Computed values

Calculations on K₂ThCu₂S₄ (C2/m) with r2SCAN meta-GGA yield a cell volume V of 416.9 Å³, a number of formula units Z of 2 and a volume per atom of 23.16 Å³.